[r²SCAN] CaMg₂Rh [Pnma]: elastic constant (C44) = 28.1 GPa, elastic constant (C55) = 23.1 GPa, elastic constant (C66) = 37.1 GPa
[r²SCAN] SrNi5Ge2 [Immm]: elastic constant (C44) = 36.0 GPa, elastic constant (C55) = 84.6 GPa, elastic constant (C66) = 55.5 GPa
[r²SCAN] Sr₂Pt₄Si₃Sb [P4̄m2]: elastic constant (C11) = 172 GPa, elastic constant (C12) = 72.9 GPa, elastic constant (C13) = 108 GPa, elastic constant (C33) = 167 GPa, elastic constant (C44) = 48.1 GPa, elastic constant (C66) = 24.7 GPa
[r2SCAN+rVV10] CaSO₄·2H₂O [C2/c]: elastic constant (C44) = 14.0 GPa, elastic constant (C55) = 24.1 GPa, elastic constant (C66) = 12.5 GPa, elastic constant (C15) = -8.4 GPa, elastic constant (C25) = -5.7 GPa, elastic constant (C35) = -10.2 GPa
[r2SCAN+rVV10] C₁₂H₇ClFN₃ [P1̄]: elastic constant (C24) = 0.9 GPa, elastic constant (C25) = -1.2 GPa, elastic constant (C26) = 1.3 GPa, elastic constant (C34) = -11.1 GPa, elastic constant (C35) = 5.1 GPa, elastic constant (C36) = -3.5 GPa
[r²SCAN] Na2HPO3 [P21/c]: elastic constant (C11) = 47.9 GPa, elastic constant (C12) = 19.5 GPa, elastic constant (C13) = 25.2 GPa, elastic constant (C22) = 55.8 GPa, elastic constant (C23) = 29.0 GPa, elastic constant (C33) = 98.6 GPa
[r²SCAN] InAsO₃ [R3m]: elastic constant (C11) = 169 GPa, elastic constant (C12) = 112 GPa, elastic constant (C13) = 53.0 GPa, elastic constant (C33) = 95.2 GPa, elastic constant (C44) = 17.4 GPa, elastic constant (C14) = 1.1 GPa
[r2SCAN+U] Mg₁₄NiCrO₁₆ [Pmmm]: elastic constant (C44) = 140 GPa, elastic constant (C55) = 140 GPa, elastic constant (C66) = 150 GPa
[r²SCAN] Ti4CuAu3 [P4mm]: elastic constant (C11) = 280 GPa, elastic constant (C12) = 54.9 GPa, elastic constant (C13) = 125 GPa, elastic constant (C33) = 217 GPa, elastic constant (C44) = 89.3 GPa, elastic constant (C66) = 34.4 GPa
[r2SCAN+U] La₁₁V₁₂O₃₆ [P1]: elastic constant (C24) = 1.1 GPa, elastic constant (C25) = -9.2 GPa, elastic constant (C26) = 6.7 GPa, elastic constant (C34) = -8.0 GPa, elastic constant (C35) = -12.4 GPa, elastic constant (C36) = -3.3 GPa
[r²SCAN] TiPTe [Immm]: elastic constant (C44) = 42.1 GPa, elastic constant (C55) = 98.8 GPa, elastic constant (C66) = 49.6 GPa
[r²SCAN] SrMg₂WN₄ [Pmn2₁]: elastic constant (C44) = 33.8 GPa, elastic constant (C55) = 66.6 GPa, elastic constant (C66) = 67.9 GPa
[r²SCAN] DyWB₄ [Pbam]: elastic constant (C11) = 512 GPa, elastic constant (C12) = 88.9 GPa, elastic constant (C13) = 105 GPa, elastic constant (C22) = 508 GPa, elastic constant (C23) = 115 GPa, elastic constant (C33) = 450 GPa
[r2SCAN+rVV10] C₉H₁₃N₅S₂ [P1̄]: elastic constant (C44) = 3.4 GPa, elastic constant (C55) = 14.0 GPa, elastic constant (C66) = 7.3 GPa, elastic constant (C14) = -0.3 GPa, elastic constant (C15) = 13.3 GPa, elastic constant (C16) = -1.5 GPa
[r²SCAN] Mg8RuGa2 [C2/m]: elastic constant (C44) = 41.7 GPa, elastic constant (C66) = 26.7 GPa, elastic constant (C15) = -7.0 GPa, elastic constant (C35) = 8.1 GPa
[r²SCAN] Ba₅SiO₄Cl₆ [C2/c]: elastic constant (C44) = 22.2 GPa, elastic constant (C55) = 18.0 GPa, elastic constant (C66) = 14.6 GPa, elastic constant (C15) = -0.6 GPa, elastic constant (C25) = -6.1 GPa, elastic constant (C35) = -0.9 GPa
[r²SCAN] CuCd₂InS₄ [I4̄2m]: elastic constant (C11) = 80.5 GPa, elastic constant (C12) = 57.5 GPa, elastic constant (C13) = 58.6 GPa, elastic constant (C33) = 85.7 GPa, elastic constant (C44) = 30.7 GPa, elastic constant (C66) = 31.9 GPa
[r²SCAN] Ti₄Ru₅Ga [P4/mmm]: elastic constant (C11) = 434 GPa, elastic constant (C12) = 126 GPa, elastic constant (C13) = 130 GPa, elastic constant (C33) = 431 GPa, elastic constant (C44) = 91.1 GPa, elastic constant (C66) = 105 GPa
[r2SCAN+rVV10] RbAsSe2 [C2/c]: elastic constant (C46) = 0.1 GPa
[r2SCAN+rVV10] Na₂Sn(OH)₆ [R3̄]: elastic constant (C15) = 1.8 GPa
[r²SCAN] TaZnGaAl [I4̄m2]: elastic constant (C11) = 231 GPa, elastic constant (C12) = 132 GPa, elastic constant (C13) = 69.9 GPa, elastic constant (C33) = 245 GPa, elastic constant (C44) = 98.1 GPa, elastic constant (C66) = 152 GPa
[r²SCAN] Sb₃O₄Cl [P2/c]: elastic constant (C44) = 15.6 GPa, elastic constant (C55) = 17.2 GPa, elastic constant (C66) = 14.3 GPa, elastic constant (C15) = 7.7 GPa, elastic constant (C25) = 1.1 GPa, elastic constant (C35) = 3.8 GPa
[r²SCAN] Nd2Mn3Sb4S12 [P-1]: elastic constant (C45) = -4.3 GPa, elastic constant (C46) = -2.3 GPa, elastic constant (C56) = 0.7 GPa
[r2SCAN+U] Sr3Fe2HfO9 [P-3m1]: elastic constant (C11) = 295 GPa, elastic constant (C12) = 98.1 GPa, elastic constant (C13) = 96.7 GPa, elastic constant (C33) = 293 GPa, elastic constant (C44) = 94.2 GPa, elastic constant (C14) = 4.5 GPa
[r²SCAN] Ti₃Co₄Al [P4/mmm]: elastic constant (C11) = 309 GPa, elastic constant (C12) = 92.5 GPa, elastic constant (C13) = 108 GPa, elastic constant (C33) = 284 GPa, elastic constant (C44) = 111 GPa, elastic constant (C66) = 90.5 GPa
[r²SCAN] Ca₃Pt₄Al₄ [I4̄3m]: elastic constant (C11) = 124 GPa, elastic constant (C12) = 70.3 GPa, elastic constant (C44) = 16.9 GPa
[r²SCAN] Pt₂Cu₂Au₃ [P1̄]: elastic constant (C44) = 41.5 GPa, elastic constant (C55) = 37.4 GPa, elastic constant (C66) = 34.9 GPa, elastic constant (C14) = 7.8 GPa, elastic constant (C15) = -16.2 GPa, elastic constant (C16) = 4.6 GPa
[r²SCAN] CF-type CaAl₂O₄: elastic constant (C11) = 369 GPa, elastic constant (C12) = 81.9 GPa, elastic constant (C13) = 127 GPa, elastic constant (C22) = 444 GPa, elastic constant (C23) = 117 GPa, elastic constant (C33) = 385 GPa
[r²SCAN] Ti₄Pd₃Al₂ [C2/m]: elastic constant (C11) = 250 GPa, elastic constant (C12) = 89.0 GPa, elastic constant (C13) = 104 GPa, elastic constant (C22) = 195 GPa, elastic constant (C23) = 130 GPa, elastic constant (C33) = 192 GPa
[r2SCAN+rVV10] Ba₃Al₂S₆ [C2/c]: elastic constant (C44) = 15.5 GPa, elastic constant (C55) = 20.7 GPa, elastic constant (C66) = 20.0 GPa, elastic constant (C15) = -1.5 GPa, elastic constant (C25) = 0.5 GPa, elastic constant (C35) = -1.3 GPa
[r²SCAN] Au₂AgAl [P4/mmm]: elastic constant (C11) = 151 GPa, elastic constant (C12) = 126 GPa, elastic constant (C13) = 120 GPa, elastic constant (C33) = 147 GPa, elastic constant (C44) = 54.0 GPa, elastic constant (C66) = 43.8 GPa
[r²SCAN] Sc₄Al₃Si [Pmm2]: elastic constant (C11) = 123 GPa, elastic constant (C12) = 75.5 GPa, elastic constant (C13) = 39.1 GPa, elastic constant (C22) = 96.7 GPa, elastic constant (C23) = 49.9 GPa, elastic constant (C33) = 180 GPa